{"compound": "ordered Zr0.5Ti0.5Rh3", "space_group": "P63/mmc", "method": "r²SCAN", "energy above the hull (EAH) [meV/atom]": 48, "cohesion energy [eV atom⁻¹]": 6.03, "D(EF) [per eV per atom]": 0.98, "unrenormalized Sommerfeld coefficient γ0 [mJ/(mol K²)]": 9.28, "mass per unit volume [g cm⁻³]": 10.76}
{"compound": "Fe4As3", "space_group": "C2/m", "method": "r²SCAN", "energy above the hull (EAH) [meV/atom]": 64, "cohesion energy [eV atom⁻¹]": 3.92, "D(EF) [per eV per atom]": 0.58, "unrenormalized Sommerfeld coefficient γ0 [mJ/(mol K²)]": 9.59, "mass per unit volume [g cm⁻³]": 7.35}
{"compound": "Ti6PtSn2", "space_group": "P-62m", "method": "PBEsol+DMFT", "γel [mJ/(mol K²)]": 23.760}
{"compound": "CaW2Al4", "space_group": "I4/mmm", "method": "r²SCAN", "energy above the hull (EAH) [meV/atom]": 46, "cohesion energy [eV atom⁻¹]": 4.82, "D(EF) [per eV per atom]": 0.51, "unrenormalized Sommerfeld coefficient γ0 [mJ/(mol K²)]": 8.33, "mass per unit volume [g cm⁻³]": 7.08, "formation enthalpy with spin-orbit coupling [eV atom⁻¹]": -0.186}